Simulation summary

DFT-r2SCAN run on TiPd₄Au₅ (P-1, #2) finished: plasma frequency = 3.41 eV, rms Fermi velocity = 3.71 ×10⁵ m/s, resistivity times mean free path = 17.7 ×10⁻¹⁶ Ω m², lowest plasma frequency = 2.74 eV, highest plasma frequency = 4.07 eV, resistivity times mean free path along best axis = 13.1 ×10⁻¹⁶ Ω m²
r2SCAN+rVV10 run on Fm-3m Co(110) on P3121 GeO2(10-11) finished: shortest distance across = 1.97 Å, interface dipole = -0.38 eV
DFT-r2SCAN run on HfTi₂SnC (P4/mmm, #123) finished: bulk modulus = 151 GPa
r2SCAN+rVV10 run on C₅H₁₂ClGaO (P2₁/c, #14) finished: field gradient Vzz (Ga) = -16.3 ×10²¹ V/m², field gradient's asymmetry (Ga) = 0.47, quadrupole coupling size (Ga) = 67.3 MHz, highest NQR line (Ga) = 34.9 MHz, field gradient Vzz (O) = -13.9 ×10²¹ V/m², field gradient's asymmetry (O) = 0.98
r2SCAN with HSE06 band edges run on TiSn2O4 (P42/mbc), O vacancy, site 8g at 0.34 0.84 0.25 (remark: further charges may be stable) finished: emission width at 300 K (electron capture at charge +2) = 0.39 eV
DFT-r2SCAN run on Zr₂PdCu (P4/mmm, #123), +1% strain applied along the [110] axis finished: volume = 17.9 Å³/atom
DFT-r2SCAN run on ZrRuFeSi (Imm2, #44) finished: volume = 13.9 Å³/atom
DFT-r2SCAN run on BaPtSn₂Ge (I4mm, #107) finished: unscreened plasma energy of free electrons = 3.89 eV, least unscreened plasma energy over polarisations = 3.56 eV, lowest plasmon = 12.28 eV, sunlight absorbed by an opaque piece = 43 %, daylight through a 10 nm film = 20 %, width of hyperbolic range = 0.00 eV
DFT-PBEsol run on CsAuCdSe₂ (Cmme, #67), biaxial ε_∥ = -1.5%, (001) plane finished: static dielectric constant = 11.1
DFT-r2SCAN run on stannite copper zinc silicon sulfide (I-42m, #121) finished: lowest optical phonon at the zone centre (negative if imaginary) = 84.98 cm⁻¹, mean lattice thermal conductivity at 300 K = 7.657 W/(m K), lattice thermal conductivity across the c axis at 300 K = 7.822 W/(m K), lattice thermal conductivity along the c axis at 300 K = 7.325 W/(m K), mean lattice thermal conductivity at 300 K with a single isotope of each element = 7.735 W/(m K)
DFT-r2SCAN run on MgCuP (Pnma), at 300 K finished: frequency below which heat is carried (50%) = 57 cm-1, frequency below which heat is carried (90%) = 223 cm-1
DFT-r2SCAN run on SrMo2O7 (P1) finished: formation energy = -2.45 eV/atom
DFT-PBEsol run on Mo₃Cr₃C (Fd-3m, #227) finished: shear modulus = 106 GPa, Young's modulus = 283 GPa
DFT-r2SCAN run on Y₆Al₂O (Fm-3m, #225) finished: volume = 24.3 Å³/atom
HSE06+SOC run on Cs₃(B₁₂H₁₂)Br (R-3m, #166), conduction-band electrons finished: Seebeck coefficient at 900 K (doping 1e+18 per cm³) = -532 μV/K, Seebeck coefficient at 900 K (doping 1e+19 per cm³) = -337 μV/K, Seebeck coefficient at 900 K (doping 1e+20 per cm³) = -164 μV/K
r2SCAN with HSE06 band edges run on Cu2SiSeS2 (Imm2), Si on Cu's site, in the growth that favours it most (remark: further charges may be stable) finished: formation energy with Fermi level at valence band top (charge +3) = 2.02 eV, formation energy with Fermi level at valence band top (charge +2) = 2.16 eV, formation energy with Fermi level at valence band top (charge +1) = 2.27 eV, formation energy with Fermi level at valence band top (charge 0) = 3.30 eV, formation energy with Fermi level at valence band top (charge -1) = 4.38 eV, formation energy with Fermi level at valence band top (charge -2) = 6.42 eV